{"compound": "TlHgAsS₃", "space_group": "Cmce, No. 64", "method": "r²SCAN+rVV10 and r²SCAN", "Fröhlich coupling constant α for electrons": 1.61, "Eb (electron polaron) [meV]": 33, "electron polaron mass [m_e]": 0.66, "average LO phonon energy [meV]": 20}
{"compound": "Sm₂O₂(CN₂)", "space_group": "P-3m1, No. 164", "method": "r2SCAN", "Fröhlich coupling constant α for electrons": 2.29, "Eb (electron polaron) [meV]": 146, "electron polaron mass [m_e]": 1.3, "hole Fröhlich coupling constant": 5.32, "binding energy of the hole polaron [meV]": 354, "h⁺ polaron eff. mass [m_e]": 21}
{"compound": "Li₂Al₂Si₃O₁₀·2H₂O", "space_group": "Fdd2, No. 43", "method": "r2SCAN", "Fröhlich coupling constant α for electrons": 3.13, "Eb (electron polaron) [meV]": 216, "electron polaron mass [m_e]": 1.0, "average LO phonon energy [meV]": 66}
{"compound": "MgInAlSe₄", "space_group": "I-4, No. 82", "method": "r²SCAN+rVV10 and r²SCAN", "Fröhlich coupling constant α for electrons": 0.674, "Eb (electron polaron) [meV]": 21, "electron polaron mass [m_e]": 0.26, "average LO phonon energy [meV]": 31}
{"compound": "Tb2Sn2O7", "space_group": "Fd-3m", "method": "r2SCAN", "Fröhlich coupling constant α for electrons": 1.78, "Eb (electron polaron) [meV]": 108, "electron polaron mass [m_e]": 0.49, "hole Fröhlich coupling constant": 3.82, "binding energy of the hole polaron [meV]": 240, "h⁺ polaron eff. mass [m_e]": 4.8}
{"compound": "Cs₂PdF₆", "space_group": "Fm-3m, No. 225", "method": "r2SCAN", "Fröhlich coupling constant α for electrons": 12.2, "hole Fröhlich coupling constant": 18.5, "average LO phonon energy [meV]": 20}
{"compound": "Lu3ScO6", "space_group": "R-3", "method": "r2SCAN", "Fröhlich coupling constant α for electrons": 1.65, "Eb (electron polaron) [meV]": 127, "electron polaron mass [m_e]": 0.67, "hole Fröhlich coupling constant": 4.87, "binding energy of the hole polaron [meV]": 393, "average LO phonon energy [meV]": 75}
{"compound": "CaGa₂O₄ (calcium gallate)", "space_group": "Pna2₁, No. 33", "method": "r2SCAN", "Fröhlich coupling constant α for electrons": 2.24, "Eb (electron polaron) [meV]": 122, "electron polaron mass [m_e]": 0.58, "average LO phonon energy [meV]": 53}
{"compound": "ZnAlON", "space_group": "Pca21", "method": "r2SCAN", "Fröhlich coupling constant α for electrons": 0.946, "Eb (electron polaron) [meV]": 77, "electron polaron mass [m_e]": 0.37, "hole Fröhlich coupling constant": 2.30, "binding energy of the hole polaron [meV]": 194, "average LO phonon energy [meV]": 81}
{"compound": "Na2BeSiO4", "space_group": "P21/c", "method": "r2SCAN", "Fröhlich coupling constant α for electrons": 2.52, "Eb (electron polaron) [meV]": 183, "electron polaron mass [m_e]": 0.81, "hole Fröhlich coupling constant": 8.40, "average LO phonon energy [meV]": 70}
{"compound": "SrZrV2O8", "space_group": "C2/m", "method": "r2SCAN", "Fröhlich coupling constant α for electrons": 4.10, "Eb (electron polaron) [meV]": 231, "electron polaron mass [m_e]": 4.0, "hole Fröhlich coupling constant": 5.75, "average LO phonon energy [meV]": 53}
{"compound": "Sr₂GeO₄ (strontium orthogermanate)", "space_group": "Pna2₁, No. 33", "method": "r2SCAN", "Fröhlich coupling constant α for electrons": 2.59, "Eb (electron polaron) [meV]": 130, "electron polaron mass [m_e]": 0.70, "hole Fröhlich coupling constant": 14.4, "average LO phonon energy [meV]": 48}
{"compound": "GeTe₂F₁₂", "space_group": "Pnnm, No. 58", "method": "r2SCAN", "Fröhlich coupling constant α for electrons": 6.28, "hole Fröhlich coupling constant": 10.8, "average LO phonon energy [meV]": 39}
{"compound": "Rb₂GeSi₃O₉", "space_group": "P6₃/m, No. 176", "method": "r2SCAN", "Fröhlich coupling constant α for electrons": 2.32, "Eb (electron polaron) [meV]": 150, "electron polaron mass [m_e]": 0.71, "hole Fröhlich coupling constant": 6.14, "average LO phonon energy [meV]": 63}
{"compound": "Ba3CaSb2O9", "space_group": "C2/c", "method": "r2SCAN", "Fröhlich coupling constant α for electrons": 2.79, "Eb (electron polaron) [meV]": 130, "electron polaron mass [m_e]": 0.81, "average LO phonon energy [meV]": 45}
{"compound": "Sr₃GaRhO₆", "space_group": "R-3c, No. 167", "method": "r2SCAN", "Fröhlich coupling constant α for electrons": 1.68, "Eb (electron polaron) [meV]": 91, "electron polaron mass [m_e]": 0.63, "hole Fröhlich coupling constant": 4.55, "binding energy of the hole polaron [meV]": 257, "average LO phonon energy [meV]": 53}
{"compound": "orthorhombic-I ZrO2", "space_group": "Pbca", "method": "r2SCAN", "Fröhlich coupling constant α for electrons": 2.71, "Eb (electron polaron) [meV]": 230, "electron polaron mass [m_e]": 3.0}
{"compound": "BaY₂Se₄", "space_group": "Pnma, No. 62", "method": "r²SCAN+rVV10 and r²SCAN", "Fröhlich coupling constant α for electrons": 1.53, "Eb (electron polaron) [meV]": 42, "electron polaron mass [m_e]": 0.67, "hole Fröhlich coupling constant": 1.97, "binding energy of the hole polaron [meV]": 55, "h⁺ polaron eff. mass [m_e]": 1.3}
{"compound": "CaLa2SnO6", "space_group": "R-3", "method": "r2SCAN", "Fröhlich coupling constant α for electrons": 2.85, "Eb (electron polaron) [meV]": 163, "electron polaron mass [m_e]": 1.4, "hole Fröhlich coupling constant": 4.03, "binding energy of the hole polaron [meV]": 232, "h⁺ polaron eff. mass [m_e]": 3.8}
{"compound": "AgC₂N₂H₄S", "space_group": "P-1, No. 2", "method": "r²SCAN+rVV10 and r²SCAN", "Fröhlich coupling constant α for electrons": 3.90, "Eb (electron polaron) [meV]": 70, "electron polaron mass [m_e]": 2.8, "hole Fröhlich coupling constant": 4.61, "binding energy of the hole polaron [meV]": 84, "average LO phonon energy [meV]": 17}
{"compound": "CaMg₃Si₄O₁₂", "space_group": "C2, No. 5", "method": "r2SCAN", "Fröhlich coupling constant α for electrons": 2.09, "Eb (electron polaron) [meV]": 168, "electron polaron mass [m_e]": 0.70, "hole Fröhlich coupling constant": 7.30, "average LO phonon energy [meV]": 78}
{"compound": "AgGaAl₄S₈", "space_group": "P-42m, No. 111", "method": "r2SCAN", "Fröhlich coupling constant α for electrons": 1.00, "Eb (electron polaron) [meV]": 45, "electron polaron mass [m_e]": 0.72, "hole Fröhlich coupling constant": 1.90, "binding energy of the hole polaron [meV]": 85, "h⁺ polaron eff. mass [m_e]": 3.0}
{"compound": "wurtzite-stannite Cu2CdGeS4", "space_group": "Pmn21", "method": "r2SCAN", "Fröhlich coupling constant α for electrons": 0.256, "Eb (electron polaron) [meV]": 8.1, "electron polaron mass [m_e]": 0.16, "hole Fröhlich coupling constant": 0.584, "binding energy of the hole polaron [meV]": 19, "average LO phonon energy [meV]": 32}
{"compound": "NaZn(CO₃)(OH)", "space_group": "Pc, No. 7", "method": "r2SCAN", "Fröhlich coupling constant α for electrons": 3.36, "Eb (electron polaron) [meV]": 168, "electron polaron mass [m_e]": 1.1, "hole Fröhlich coupling constant": 8.27, "average LO phonon energy [meV]": 48}